crystal  symmetry  method  resistivity times mean free path along worst axis [×10⁻¹⁶ Ω m²]
AlZr₃C₂ MAX phase  P6₃/mmc, #194  DFT-r2SCAN  78.4
SnVSe2  P63/mmc  DFT-r2SCAN  49.6
Pt₂Ba₃Sb₄  C2/m, #12  r²SCAN+rVV10  97.5
Mg12Ga6Al  R-3  DFT-r2SCAN  15.3
Ag₅RhCa₆  Cmmm, #65  DFT-r2SCAN  13.7
In₃Au₂Ca  Pmc2₁, #26  DFT-r2SCAN  41.1
Ga₄NbMg₂  I4/mmm, #139  DFT-r2SCAN  16.8
Sc₅ON₄  Immm, #71  DFT-r2SCAN  27.6